First-principles data

| Compound | Symmetry | Case | Theory | Remark | Result |
|---|---|---|---|---|---|
| F8 Fe5 O2 | P2<sub>1</sub>, monoclinic | - | r²SCAN+U | - | calculated band gap 0.79 eV |
| Mg2 O4 Pb1 | C2/m, monoclinic | - | mTASK | - | onset of strong absorption (10 per μm) 3.629 eV; reflectance at 589 nm 10.52 %; refractive index at 589 nm 1.960; extinction coefficient at 589 nm 0.000; refractive index at 193 nm 1.628; extinction coefficient at 193 nm 0.521 |
| Ca3 Cu3 O16 P4 | P2<sub>1</sub>/c, monoclinic | - | r2SCAN | - | elastic constant (C44) 53.7 GPa; elastic constant (C55) 42.0 GPa; elastic constant (C66) 33.1 GPa; elastic constant (C15) 7.8 GPa; elastic constant (C25) 2.3 GPa; elastic constant (C35) -6.5 GPa |
| Ca1 In1 N1 | P4/nmm, tetragonal | - | PBEsol | - | formation energy -0.61 eV per atom |
| La2MgPd4Ga3 | P-4m2 | - | r2SCAN | - | plasma frequency 4.39 eV; rms Fermi velocity 4.87 ×10⁵ m/s; resistivity times mean free path 13.1 ×10⁻¹⁶ Ω m²; lowest plasma frequency 3.56 eV; highest plasma frequency 4.75 eV; resistivity times mean free path along best axis 10.8 ×10⁻¹⁶ Ω m² |
| BaZn3V2O8(OH)2 | R-3m | O vacancy, site 18h at 0.16 0.84 0.56, in the growth that favours it most | r²SCAN with HSE06 band edges | further charges may be stable; By its imaginary polar vibration the perfect crystal would distort at 0 K, and these numbers are for the undistorted form | formation energy with Fermi level in mid gap 1.42 eV |
| F3 O2 Re1(100) surface | P2<sub>1</sub>/c, monoclinic | top layer F, then O | r²SCAN+rVV10 | - | outer atoms move out from slab middle (F) 0.01 Å |
| F1 Mn1 N1 | Pmn2<sub>1</sub>, orthorhombic | - | HSE06 | - | net magnetic moment 0.00 μB per atom |
| C<sub>6</sub>H<sub>4</sub>S<sub>4</sub> | P-1, triclinic | 1 GPa | r²SCAN+rVV10 | - | calculated smallest direct gap 1.720 eV |
| Hf3Ta2NbC6 | P-3m1 | on the lattice of Ti3Ta2NbC6 | PBEsol | - | resistivity at 300 K 11.2 μΩ cm |
| Ba2 Pd4 Sb3 Sc1 | P-4m2, tetragonal | - | r2SCAN | - | colour CIELAB (L*) 71; colour CIELAB (a*) -3; colour CIELAB (b*) 6; colour CIELAB (C*) 7 |
| Na3VCl6 | C2 | - | r²SCAN + SOC | - | spin magnetisation 0.10 T |
| F6 Li1 Rb2 Yb1 | Fm-3m, cubic | - | r2SCAN | - | mean Bader charge (Rb) 0.90 e; mean Bader charge (Li) 0.93 e; mean Bader charge (Yb) 2.28 e; mean Bader charge (F) -0.83 e |
| Bi2 Co1 Rh1 Zr2 | Pm, monoclinic | - | r2SCAN | - | mean Bader basin volume (Zr) 15.5 Å³; mean Bader basin volume (Co) 16.9 Å³; mean Bader basin volume (Rh) 22.1 Å³; mean Bader basin volume (Bi) 27.5 Å³ |
| Ba3 Ir1 La1 O6 | R-3c, rhombohedral | - | r2SCAN | - | electron mass (in the ab plane) 3.5 m_e; electron mass (along c) 0.43 m_e |
| Ni3 Pt5 | P4/mmm, tetragonal | - | r2SCAN | metallic, and in good metals electrons carry most of the heat | bulk over shear modulus 2.46; longitudinal sound speed 4.63 km/s; transverse sound speed 2.37 km/s; mean sound speed 2.66 km/s; Debye temperature 331 K; minimum lattice thermal conductivity 0.91 W/(m K) |